Simulation summary

ZnCo2O4 (Fd-3m); r²SCAN+U (remark: the highest of several); longitudinal optical phonon frequency at the Γ point 724 1/cm
RbClO3 (R3m); r2SCAN meta-GGA (remark: the highest of several in any direction); longitudinal optical phonon frequency at the Γ point 1009 1/cm